DFT results

DFT (r2SCAN) predicts that Ba9Sn3N2 (P-3m1) (remark: metallic, and in good metals electrons carry most of the heat) has a bulk/shear modulus ratio of 1.38, a longitudinal elastic wave velocity (v$_{l}$) of 3.08 km s⁻¹, a v$_{t}$ of 1.87 km s⁻¹, a Debye velocity of 2.06 km s⁻¹, a Θ$_{D}$ of 185 K and a κ$_{min}$ of 0.34 W/m·K.